DFT results

Task: estimate the r2SCAN+D4 result for monoclinic zirconium(IV) chloride (space group P2/c).
Answer: net magnetic moment 0.00 μB per formula unit

Q: What does r2SCAN give for tetragonal Ir$_{2}$PdPt$_{2}$ (space group I4/mmm)?
A: The magnetic moment is 0.00 μB per formula unit.

Q: What does r2SCAN+rVV10 give for rhombohedral AuCs$_{2}$H$_{2}$ (space group R-3m) (remark: the magnetic order is undecided)?
A: The net magnetic moment per f.u. is 0.8 Bohr magnetons.

Q: What does r2SCAN+rVV10 give for tetragonal CrPt$_{5}$ (space group P4/mmm) (remark: another spin order may be lower)?
A: The magnetic moment is 2.38 μB per formula unit.

Task: estimate the r2SCAN+rVV10 result for trigonal Br$_{9}$Cs$_{3}$RbSc$_{2}$ (space group P-3m1).
Answer: magnetic moment 1.00 μB per formula unit

Task: estimate the r2SCAN result for Cs2ZrMoO6 (space group Fm-3m).
Answer: magnetic moment 0.00 μB per formula unit

Q: What does r2SCAN give for cubic EuPtSb (space group F-43m)?
A: The total spin moment is 0.00 μB per formula unit.

Task: estimate the HSE06 result for Sr3IrO6 (space group C2/m) (remark: another spin order may be lower).
Answer: magnetic moment 3.0 μB per formula unit

Q: What does r2SCAN give for monoclinic GaHf$_{2}$SiTaZr (space group C2)?
A: The magnetic moment per formula unit is 0.00 μB.

Task: estimate the MVS result for rhombohedral CrInO$_{2}$ (space group R-3m) (remark: other calculations of this phase find no net moment).
Answer: total magnetic moment 3.00 μB per formula unit

Q: What does r2SCAN+U give for Mn2MoO6 (space group P-1)?
A: The magnetic moment is 0.00 μB/formula unit.

Q: What does PBEsol give for hexagonal Al$_{3}$ReU$_{2}$ (space group P6$_{3}$/mmc) (remark: another spin order may be lower)?
A: The net moment per formula unit is 3.84 μB.

Q: What does PBE give for NaSrLuCl6 (space group R3)?
A: The magnetic moment is 0.00 μB per formula unit.

Q: What does rev-vdW-DF2 give for rhombohedral Br$_{2}$CdSb$_{2}$ (space group R-3m)?
A: The magnetic moment per formula unit is 0.00 μB.

Task: estimate the r2SCAN+rVV10 result for ZnAsSe3 (space group R-3).
Answer: total magnetic moment 0.00 μB per formula unit

Q: What does r2SCAN give for tetragonal BiO$_{4}$Pt$_{2}$ (space group I4$_{1}$/a)?
A: The total magnetic moment per formula unit is 0.00 μB.

Task: estimate the r2SCAN+D4 result for tetragonal HHfNO (space group I4/m).
Answer: net magnetic moment per f.u. 0.00 Bohr magnetons

Q: What does r2SCAN+rVV10 give for CuInSnSiN4 (space group P21/c)?
A: The total magnetic moment is 0.00 μB/formula unit.

Task: estimate the PBE+U result for tetragonal AgF$_{6}$MnNi (space group P4$_{2}$nm) (remark: another spin order may be lower).
Answer: total spin moment 6.00 μB per formula unit

Task: estimate the r2SCAN result for monoclinic GeK$_{2}$O$_{15}$Si$_{6}$ (space group Cc).
Answer: net magnetic moment 0.00 μB/formula unit

Task: estimate the r2SCAN result for trigonal Li$_{2}$N$_{2}$U (space group P-3m1).
Answer: magnetic moment per formula unit 0.00 μB

Q: What does LDA give for tetragonal CuN$_{2}$RbSc (space group P-4m2)?
A: The net magnetic moment per f.u. is 0.00 Bohr magnetons.

Task: estimate the r2SCAN result for orthorhombic Ba$_{5}$GaPt$_{5}$ (space group Amm2).
Answer: magnetic moment per formula unit 0.00 μB

Task: estimate the r2SCAN result for cubic perovskite calcium ruthenium trioxide (remark: another spin order may be lower).
Answer: total magnetic moment 2.04 μB/formula unit